Computed values

Crystal; Symmetry; System; Theory; Remark; Total magnetic moment per atom [μ_B/atom]
FeCo3Li3O8; C2/m, No. 12; -; r²SCAN+U; -; 0.00
BaCoRuP2; I-4m2; -; r²SCAN+rVV10; -; 0.00
K3OsO6H2; P21/m, No. 11; -; r²SCAN; -; 0.08
Co2Mo3Fe9; Amm2, No. 38; under an applied pressure of 10 GPa; PBEsol; -; 1.36
Sr5V3O12I; P63/m; -; r²SCAN; -; 0.00
UCoKN3; P21/m, No. 11; -; r²SCAN; -; 0.00
FeH2Cl2; Cccm, No. 66; -; r²SCAN+U+rVV10; -; 0.00
Mn2CuSe2S2; F-43m, No. 216; -; r²SCAN; -; 1.00
AlFeO4; I41md, No. 109; -; r²SCAN+U; -; 0.00
Ge2MoO6; C2/m, No. 12; -; r²SCAN+rVV10; -; 0.00
Fe12As5; R32, No. 155; -; r²SCAN+rVV10; the magnetic order is undecided; 1.68
Cs2Pt3PaO12; R-3m; -; r²SCAN; -; 0.20
In4Sc3La2; P21/c, No. 14; -; r²SCAN; -; 0.00
Bi4Ti5; I4/m, No. 87; -; r²SCAN; -; 0.61
Fe9CrV2; P4/mmm, No. 123; -; PBEsol; doubtful: it relaxed to a cell whose proportions differ from the given one's by over 8%; 0.59
wolframite-type WFeO4; -; +0.75% isotropic strain within the (001) plane; MVS; -; 0.67